Computed values

formula & space group & functional & remark & result \\
\hline
triclinic Hf3ZrN & P-1 & r2SCAN & - & magnetic moment 0.00 μB per formula unit \\
tetragonal silicon ditelluride & I-42d & r2SCAN & - & total magnetic moment 0.00 μB per formula unit \\
monoclinic Be2MnF6 & C2/c & r2SCAN+U & - & magnetic moment 5.00 μB/formula unit \\
cubic Ti6Sn2N & Fm-3m & r2SCAN & - & total spin moment 0.00 μB per formula unit \\
tetragonal KCu6O8 & P4_2/nmc & r2SCAN & the magnetic order is undecided & net moment per formula unit 0.00 μB \\
tetragonal La2TiFeO6 & P4/mmm & PBE & another spin order may be lower & total magnetic moment 3.21 μB per formula unit \\
orthorhombic Cs2Pt3Se4 & Fmmm & r2SCAN+rVV10 & - & net moment per formula unit 0.00 μB \\
monoclinic TlZnVO4 & P2_1 & PBE+U & - & total magnetic moment 0.00 μB/formula unit \\
hexagonal CsNdS2 & P6_3/mmc & r2SCAN+rVV10 & 4f moments left out & magnetic moment 0.00 μB/formula unit \\
hexagonal KHgBi & P6_3/mmc & r2SCAN+rVV10 & - & total spin moment per formula unit 0.00 μB \\
cubic Cu7MgSb8F48 & Fm-3m & r2SCAN & - & magnetic moment 0.00 μB per formula unit \\
monoclinic Tl2In10Sn3Te19 & C2 & r2SCAN+rVV10 & - & total spin moment 0.00 μB/formula unit \\
monoclinic CdIn4As4Se & Cm & r2SCAN & - & magnetic moment 0.00 μB per formula unit \\
ZnAlSbTe & Pmn21 & HSE06 & - & total magnetic moment per formula unit 0.00 μB \\
tetragonal silicon(IV) sulfide & P4_2/nmc & r2SCAN+rVV10 & - & total spin moment per formula unit 0.00 μB \\
tetragonal Ti8Co3Ag & P4/mmm & r2SCAN & - & net moment per formula unit 1.64 μB \\
Sc2FeIr3 & P63/mmc & r2SCAN & - & total spin moment per formula unit 0.00 μB \\
hexagonal manganese monoselenide & P6_3mc & HSE06 & not the ground state & net moment per formula unit 5.0 μB \\
half-Heusler FeZrTe & - & r2SCAN+rVV10 & - & total magnetic moment per formula unit 0.00 μB \\
tetragonal Na2BeSiTe4 & I-42m & r2SCAN+rVV10 & - & magnetic moment 0.00 μB/formula unit \\
triclinic C14H24CuN2O10S4 & P-1 & r2SCAN+rVV10 & - & magnetic moment per formula unit 1.00 μB \\
rhombohedral CoNi3 & R-3m & r2SCAN & - & total magnetic moment 3.98 μB per formula unit \\
trigonal Co7RhNi2 & P3m1 & PBEsol & another spin order may be lower & magnetic moment 13.24 μB per formula unit \\
Ba15SrThSn15O48 & P1 & B3LYP & - & net moment 0.00 μB/formula unit \\